Calculated properties

Calculations on post-titanite CaGe2O5 with r2SCAN meta-GGA yield an elastic constant C11 of 218 GPa, an elastic constant C12 of 108 GPa, an elastic constant C13 of 89.4 GPa, an elastic constant C22 of 354 GPa, an elastic constant C23 of 116 GPa and an elastic constant C33 of 348 GPa. With r2SCAN meta-GGA, we obtain for MnZn6 in Fm-3m, no. 225 an elastic constant C11 of 120 GPa, an elastic constant C12 of 64.2 GPa and an elastic constant C44 of 65.8 GPa. With r2SCAN meta-GGA, we obtain for HfFe5 in F-43m, no. 216 an elastic constant C11 of 275 GPa, an elastic constant C12 of 112 GPa and an elastic constant C44 of 103 GPa. Calculations on Ba2In2O5 in I-42m, no. 121 with r2SCAN meta-GGA yield an elastic constant C11 of 154 GPa, an elastic constant C12 of 59.2 GPa, an elastic constant C13 of 84.5 GPa, an elastic constant C33 of 117 GPa, an elastic constant C44 of 39.0 GPa and an elastic constant C66 of 35.6 GPa. Calculations on ZnTiSb2O6 in P1 with r2SCAN meta-GGA yield an elastic constant C24 of 4.0 GPa, an elastic constant C25 of -22.0 GPa, an elastic constant C26 of -4.4 GPa, an elastic constant C34 of 4.5 GPa, an elastic constant C35 of -21.8 GPa and an elastic constant C36 of -3.6 GPa. Calculations on Cd2ZnS3 in Imm2, no. 44 with r2SCAN meta-GGA yield an elastic constant C11 of 98.3 GPa, an elastic constant C12 of 37.3 GPa, an elastic constant C13 of 56.4 GPa, an elastic constant C22 of 104 GPa, an elastic constant C23 of 59.1 GPa and an elastic constant C33 of 84.2 GPa. Calculations on FeNi4 in I4/m, no. 87 with r2SCAN meta-GGA yield an elastic constant C16 of -36.9 GPa. Calculations on MnGa2Cl8 in Pc, no. 7 with r2SCAN+U+rVV10 yield an elastic constant C11 of 38.2 GPa, an elastic constant C12 of 8.5 GPa, an elastic constant C13 of 9.7 GPa, an elastic constant C22 of 18.5 GPa, an elastic constant C23 of 8.5 GPa and an elastic constant C33 of 28.1 GPa.